* Ca5Ir3O12 (P-62m, #189): r2SCAN meta-GGA width of the hyperbolic range of photon energy 0.22 eV, chroma C* 9, lightness L* 56, redness a* -9, yellowness b* 1, share of sunlight that a flat surface absorbs 81 %
* PbO2 (Pnma, #62): r2SCAN+rVV10 width of the hyperbolic range of photon energy 0.00 eV, chroma C* 1, lightness L* 54, redness a* 0.00, yellowness b* 0.0, share of sunlight that a flat surface absorbs 77 %
* CaCu2 (P63/mmc, #194): r2SCAN meta-GGA width of the hyperbolic range of photon energy 0.00 eV, chroma C* 8, lightness L* 81, redness a* 7, yellowness b* 4, least plasma energy over polarisations 4.02 eV
* PtGe4 (Ccce, #68): r2SCAN meta-GGA width of the hyperbolic range of photon energy 0.00 eV, chroma C* 3, lightness L* 83, redness a* 2, yellowness b* -2, least plasma energy over polarisations 2.56 eV